BaZnOSe (Cmcm, No. 63) / r2SCAN / conventional cell volume 334.9 Å³ / number of atoms in the cell 16
HfV2C3 (P-3m1, No. 164) / r2SCAN / conventional cell volume 60.37 Å³ / number of atoms in the cell 6 / volume per atom 10.06 Å³
CuS2 (C2/m) / r2SCAN+rVV10 / conventional cell volume (18 atoms) 295.4 Å³
FeMn (P4/mmm, No. 123) / MEAM (force field) / conventional cell volume (Z = 1) 24.16 Å³ / volume per atom 12.08 Å³
ordered AlSb0.75As0.25 (R-3m, No. 166) / r2SCAN+rVV10 / conventional cell volume (hexagonal axes, 24 atoms) 526.0 Å³
In3GaTe2SeS (Cm, No. 8) / PET-OMat-S+D3(BJ) (machine-learned potential) / conventional cell volume 493.1 Å³ / number of formula units Z 2
Cu2CoSnS4 (I-42m) / r2SCAN / conventional cell volume 310.2 Å³ / number of formula units Z 2
LiNi4Sb2 (R-3m, No. 166) / r2SCAN / conventional cell volume (hexagonal axes, 21 atoms) 334.5 Å³ / volume per atom 15.93 Å³